Simulation summary

crystal	symmetry	theory	remark	result
MgCrVP2O8F2	P-1, No. 2	r2SCAN+U	-	average on-site plus induced spin moment μs per Cr 3 Bohr magnetons; average on-site plus induced spin moment μs per V 2 Bohr magnetons
OsHo6O12	R-3, No. 148	r2SCAN meta-GGA	-	average on-site plus induced spin moment μs per Os 2 Bohr magnetons
CuAcKO3	C2/m, No. 12	r2SCAN meta-GGA	-	average on-site plus induced spin moment μs per Cu 0.56 Bohr magnetons
MoAgFr2Cl6	Fm-3m, No. 225	r2SCAN+U+rVV10	-	average on-site plus induced spin moment μs per Mo 3 Bohr magnetons
MoLaBa2O6	C2/m, No. 12	r2SCAN+U	-	average on-site plus induced spin moment μs per Mo 1 Bohr magnetons
K2NiCr2Se6	C2/m	r2SCAN meta-GGA	-	average on-site plus induced spin moment μs per Cr 3 Bohr magnetons
Sc2Fe2O7	Fd-3m, No. 227	r2SCAN meta-GGA	-	average on-site plus induced spin moment μs per Fe 3.98 Bohr magnetons
PtCr3V4	P4/mmm, No. 123	r2SCAN meta-GGA	-	average on-site plus induced spin moment μs per V 1.37 Bohr magnetons
MnNi2S6	C2/m, No. 12	r2SCAN+rVV10	-	average on-site plus induced spin moment μs per Mn 3 Bohr magnetons
FeMn	Pmma, No. 51	r2SCAN meta-GGA	-	average on-site plus induced spin moment μs per Mn 3.64 Bohr magnetons; average on-site plus induced spin moment μs per Fe 2.74 Bohr magnetons
Ba2Ni(OH)6	P21/c	r2SCAN+U	-	average on-site plus induced spin moment μs per Ni 2 Bohr magnetons
RuCr6Si	Pm-3, No. 200	r2SCAN meta-GGA	With all its spins parallel, the crystal lies 59 meV per spin above this order in r2SCAN, which is far less than in the model. So its spins don't follow the model, and none of these values can be relied on	average on-site plus induced spin moment μs per Cr 1.82 Bohr magnetons